DFT results

At the r²SCAN+rVV10 level, BaYAlSe4 in P21/m shows a cell volume V of 387.0 Å³, a number of atoms in the cell of 14 and a volume per atom of 27.64 Å³.

At the GGA-PBEsol level, LaCaTe₂ in #123 shows a cell volume V (4 atoms) of 127.8 Å³.

At the GGA-PBE level, Rh2CdGe3 in Fmm2 shows a cell volume V (Z = 4) of 408.5 Å³.

At the SevenNet-l3i5+D3(BJ) (machine-learned potential) level, Ba₂HgAsBi in #36 shows a cell volume V (Z = 4) of 693.1 Å³.

At the PET-OMat-S (machine-learned potential) level, ScRh4Ga3 in Pmmm shows a cell volume V (Z = 1) of 116.8 Å³.

According to PET-OMat-S (machine-learned potential), Zr2Ta2C3 in C2/m has a cell volume V of 191.9 Å³, a number of formula units Z of 2 and a volume per atom of 13.70 Å³.

At the r²SCAN level, Ba2CaTe3 in P-3m1 shows a cell volume V of 239.9 Å³ and a number of formula units Z of 1.

At the HSE level, BaPdCuGa in R3m shows a cell volume V (hexagonal axes, 12 atoms) of 285.2 Å³.

According to GGA-PBEsol, Y₂MgO₄ in #139 has a cell volume V (14 atoms) of 165.0 Å³ and a volume per atom of 11.78 Å³.

At the MACE-MPA-0 (machine-learned potential) level, Al₅AgCo₄ in #123 shows a cell volume V (10 atoms) of 124.5 Å³ and a volume per atom of 12.45 Å³.

According to r²SCAN, Ga₂CoFe₅ in #160 has a cell volume V (hexagonal axes) of 286.8 Å³, a number of formula units Z of 3 and a volume per atom of 11.95 Å³.

At the r²SCAN+U level, Co₂NiBaCl₈ in #147 shows a cell volume V of 286.7 Å³ and a number of atoms in the cell of 12.

At the r²SCAN+rVV10 level, Mn₄CsSbP₂ in #99 shows a cell volume V (8 atoms) of 182.4 Å³ and a volume per atom of 22.80 Å³.

At the GGA-PBEsol level, calcium fluoride in #225 shows a cell volume V of 159.3 Å³ and a number of formula units Z of 4.

According to rMS-RPBEl, TaBa₂S₂Se₂ in #139 has a cell volume V of 388.8 Å³ and a number of formula units Z of 2.

According to GGA-PBEsol, cubic niobium(IV) carbide has a cell volume V of 88.09 Å³, a number of formula units Z of 4 and a volume per atom of 11.01 Å³.

According to SevenNet-0 (machine-learned potential), FeV₃Ti₂ in #166 has a cell volume V (hexagonal axes) of 259.1 Å³, a number of formula units Z of 3 and a volume per atom of 14.40 Å³.

According to r²SCAN, Be₃SiB₂ in #122 has a cell volume V (Z = 4) of 205.9 Å³ and a volume per atom of 8.580 Å³.

According to GGA-PBEsol, PbRb₂Br₄ in #12 has a cell volume V (Z = 2) of 506.2 Å³.

According to r²SCAN, Sn₄S₂SeTe in #12 has a cell volume V of 432.5 Å³, a number of formula units Z of 2 and a volume per atom of 27.03 Å³.

According to GGA-PBEsol, SiIn in #119 has a cell volume V (Z = 2) of 82.48 Å³.

According to r²SCAN+D4, tungsten sulfoselenide in #164 has a cell volume V (Z = 4) of 237.2 Å³.

According to GGA-PBEsol, InIrNb in #189 has a cell volume V of 151.9 Å³, a number of atoms in the cell of 9 and a volume per atom of 16.88 Å³.

At the r²SCAN+rVV10 level, NbKSe₂ in #8 shows a cell volume V of 566.2 Å³ and a number of atoms in the cell of 24.

According to GFN1-xTB (tight binding), Cu₆Ge in #166 has a cell volume V (hexagonal axes) of 305.9 Å³ and a number of atoms in the cell of 21.

According to HISS, FeSi2 in Cmce has a cell volume V of 568.1 Å³ and a number of formula units Z of 16.

At the r²SCAN level, Ca3SeO6 in R-3 shows a cell volume V (hexagonal axes, 30 atoms) of 365.1 Å³ and a volume per atom of 12.17 Å³.

According to SevenNet-0 (machine-learned potential), In₄Pd₄Mg₅ in #87 has a cell volume V (Z = 2) of 531.2 Å³.

According to SevenNet-0 (machine-learned potential), VGaAg₂Te₄ in #82 has a cell volume V of 501.5 Å³, a number of atoms in the cell of 16 and a volume per atom of 31.34 Å³.

According to rVV10, Nb3GaC2 in P63/mmc has a cell volume V (Z = 2) of 164.3 Å³.

According to TM, Al₂In₂PSb₃ in #25 has a cell volume V of 232.4 Å³ and a number of formula units Z of 1.

According to r²SCAN, BiMgIn in #129 has a cell volume V (Z = 2) of 172.2 Å³.